r2SCAN + spin-orbit coupling gives free holes in LaCuW₂O₈ (No. 2) (remark: The undoped crystal's own electrons and holes change the coefficient by 10 μV/K or more up to 10¹⁸ per cm³ at 900 K, and the second set's often at heavier doping and lower temperature too. Those values hang on the gap, and on giving electrons and holes the same relaxation time. r2SCAN usually makes a gap too narrow. HSE06 gives these bands a gap of 2.64 eV) a thermoelectric power (TEP) at 600 K with doping of 1e+18 per cubic centimetre of 754 μV K⁻¹, a thermoelectric power (TEP) at 600 K with doping of 1e+19 per cubic centimetre of 556 μV K⁻¹, a thermoelectric power (TEP) at 600 K with doping of 1e+20 per cubic centimetre of 358 μV K⁻¹ and a thermoelectric power (TEP) at 600 K with doping of 1e+21 per cubic centimetre of 160 μV K⁻¹. r2SCAN + spin-orbit coupling gives conduction electrons in Sn₂GeF₈ (No. 12) a thermoelectric power (TEP) at 600 K with doping of 1e+18 per cubic centimetre of -721 μV K⁻¹, a thermoelectric power (TEP) at 600 K with doping of 1e+19 per cubic centimetre of -523 μV K⁻¹, a thermoelectric power (TEP) at 600 K with doping of 1e+20 per cubic centimetre of -327 μV K⁻¹ and a thermoelectric power (TEP) at 600 K with doping of 1e+21 per cubic centimetre of -142 μV K⁻¹. HSE06 + spin-orbit coupling predicts that electrons in Ge2AsS2 (C2/m) has a thermoelectric power (TEP) at 600 K with doping of 1e+18 per cubic centimetre of 10 μV K⁻¹, a thermoelectric power (TEP) at 600 K with doping of 1e+19 per cubic centimetre of 10 μV K⁻¹, a thermoelectric power (TEP) at 600 K with doping of 1e+20 per cubic centimetre of 10 μV K⁻¹ and a thermoelectric power (TEP) at 600 K with doping of 1e+21 per cubic centimetre of 16 μV K⁻¹. HSE06 + spin-orbit coupling predicts that free holes in HfTi₂Pd₄As₄ (No. 6) has a thermoelectric power (TEP) at 600 K with doping of 1e+18 per cubic centimetre of 4 μV K⁻¹, a thermoelectric power (TEP) at 600 K with doping of 1e+19 per cubic centimetre of 4 μV K⁻¹, a thermoelectric power (TEP) at 600 K with doping of 1e+20 per cubic centimetre of 9 μV K⁻¹ and a thermoelectric power (TEP) at 600 K with doping of 1e+21 per cubic centimetre of 44 μV K⁻¹.